First-principles data

Si₂BP (I4̄2d, tetragonal) by phonons at Γ and the response to a field (r2SCAN) → static permittivity, as AMSET was given it 11.8, polar phonon's effective energy 81 meV